Computed values

Crystal & Symmetry & System & Theory & Remark & Result \\
\hline
Y8CAs4S3 & R-3m & - & r2SCAN & - & plasma frequency ω_p 3.68 eV; Fermi velocity v_F (rms) 7.61 ×10⁵ m/s; ρ_0λ product 27.8 ×10⁻¹⁶ Ω m²; ħω_p,min 3.67 eV; ω_p,max 3.72 eV; product of resistivity and electron mean free path along the most favourable axis 27.6 ×10⁻¹⁶ Ω m² \\
SnPd7P2Te2 & I4/mmm & - & HSE06 & - & calculated band gap in the presence of spin-orbit coupling 0.00 eV \\
ZnLiNaTe2 & P3m1 & - & PBEsol & - & calculated minimum vertical band gap 0.877 eV \\
CuSrAs & P6_3/mmc & - & r²SCAN+SOC & The undoped crystal's own electrons and holes change the coefficient by 10 μV/K or more up to 10¹⁹ per cm³ at 300 K, up to 10¹⁹ at 600 K and up to 10²⁰ at 900 K, and the second set's often at heavier doping and lower temperature too. Those values hang on the gap, and on giving electrons and holes the same relaxation time. r2SCAN usually makes a gap too narrow. HSE06 gives these bands a gap of 0.49 eV & intrinsic σ/τ at 300 K 0.59 ×10¹⁸ per Ω m s; intrinsic σ/τ at 600 K 3.2 ×10¹⁸ per Ω m s; intrinsic σ/τ at 900 K 7.4 ×10¹⁸ per Ω m s \\
IrSi(101) grown on AlInAs2(001) [zincblende (100)] & - & - & r²SCAN+rVV10 & this method failed a lab check: work of separation & work of separation W_sep 1.32 J/m² \\
Sn2TiO4 & P4_2/mbc & - & r²SCAN+rVV10 & - & crystallographic density D_x 5.47 g/cc; energy relative to the most stable decomposition products 28 meV/atom; atomization energy per atom 5.58 eV/atom \\
InO & I4/mmm & electrons & HSE06+SOC & - & maximum S²σ/τ at 300 K 2.0 ×10¹⁰ W/(m K² s); maximum S²σ/τ at 600 K 5.4 ×10¹⁰ W/(m K² s); maximum S²σ/τ at 900 K 9.6 ×10¹⁰ W/(m K² s) \\
SnPdSc & P-62m & - & r2SCAN & - & imaginary part of the interband dielectric function at 3 eV 11; imaginary part of the interband dielectric function at 5 eV 8.9 \\
VInO4-V & - & Mg_In & HSE06 & further charges may be stable & (+/−) level relative to the valence band maximum 0.70 eV; (+/−) level's depth below the conduction band minimum 2.33 eV \\
Ru2Sr3O9(110) surface & P-1 & outermost layer O, subsurface Sr2O4, O and 2 O, from the bulk band edges & HSE06 & - & surface ionization potential 6.01 eV \\
NiIrFeNb & Pmmm & - & SCAN+rVV10 & doubtful: it includes the strain energy of another functional's geometry & formation enthalpy -0.41 eV/atom \\
MoCaSbO6 & C2/c & - & r²SCAN+U & - & Θ_CW -5.4 K \\
body-centered cubic V & - & Pd_V, 1 in every 32 substituted & PBEsol & - & average DOS within approximately ±0.4 eV of the Fermi level 1.460 states/eV per atom \\
AsSe2 & C2/m & - & r²SCAN and r²SCAN+rVV10 & has imaginary modes & ε_∞ 16.8; n 4.10; birefringence 1.956; below-gap reflectance 0.369; optical polarizability 15.0 Å³ per formula unit; ω_LO,max 280 cm-1 \\
CsIn2 & Imma & - & PBEsol & - & min. optical phonon freq. at Γ (imag. as negative) 38.82 cm-1 \\
R-3m Ti8C5(0001) on P-3m1 MgO2H2(0001) & - & - & r²SCAN+rVV10 & - & shortest nearest-neighbour distance across the interface 1.82 Å; interface dipole Δ 4.49 eV \\
PuSrBr6 & R-3 & - & r²SCAN+U & - & local magnetic moment on Pu 4.05 μB; local magnetic moment on Br -0.04 μB \\
Fe3Th7 & P6_3mc & - & r2SCAN & - & worst-axis resistivity scaling figure of merit ρ_0 × λ 32.5 ×10⁻¹⁶ Ω m² \\
ordered Na0.8Li0.2Br & R-3m & - & r²SCAN+SOC & - & energy separation of the spin-split valence bands 0.00 meV; spin-splitting parameter α of the valence band 0.00 eV Å; magnitude of the conduction-band spin splitting 0.00 meV; k-linear conduction-band spin-splitting coefficient 0.00 eV Å \\
MgZrF6 & Fm-3m & - & r2SCAN & - & magnetic moment per atom 0.00 μ_B/atom \\
Lu2CaK7B15O30 & R32 & - & r²SCAN shifted to the HSE06 gap & - & index of refraction at 589 nm for light polarized perpendicular to the c-axis 1.55; n (E ∥ c, λ = 589 nm) 1.56 \\
Au2Lu & I4/mmm & - & r2SCAN & - & L* 80; CIELAB red-green coordinate a* -8; b* 15; C* 17 \\
Pr3Li4Ge4 & Immm & - & r2SCAN & - & elastic stiffness C44 34.2 GPa; elastic stiffness C55 51.3 GPa; elastic stiffness C66 61.3 GPa \\
Ca3B2N4 & Pnnm & O_N, 4g position, fractional coordinates 0.44, 0.73, 0, growth environment where the defect forms most readily & r²SCAN with HSE06 band edges & further charges may be stable & formation energy E_f of the defect with charge +1 for a Fermi level at the top of the valence band -1.19 eV; formation energy E_f of the defect with charge -1 for a Fermi level at the top of the valence band 5.12 eV \\